Se on S's site in Ba2SeS [R-3m] (in the growth that favours it most) was studied in r²SCAN+rVV10 with HSE06 band edges, where its E_f(q = +1, EF = E_VBM) equals 0.15 eV and its E_f(q = 0, EF = E_VBM) equals 0.19 eV.